Calculated properties

Task: estimate the DFT (PBEsol) result for Ga1 In1 Na2 Se4 in Amm2, No. 38 (remark: doubtful).
Answer: hole effective mass (harmonic mean over directions) 1.244 m_0

Q: What does DFT (PBEsol) give for the (10-10) face of Ga3 Ru1 Zr2 in P6_3/mmc, No. 194 (9.0 Å slab)?
A: The mean density of states in a window of roughly ±0.2 eV centred on EF is 0.871 states/eV per atom.

Q: What does r2SCAN meta-GGA give for La1 Mg2 Pd4 Zn1 in R-3m, No. 166?
A: The heat of formation is -0.66 eV per atom.

Q: What does r2SCAN meta-GGA give for Ni1 S1 Sc2 in Cmcm, No. 63?
A: The L* is 72, the a* value is 6, the color parameter b* is 4 and the C*ab is 7.